Calculated properties

Compound  Space group  Theory  Theoretical minimum direct energy gap [eV]
orthorhombic Ba$_3$P$_3$O$_{10}$Cl  Pca2$_1$  r2SCANh  6.89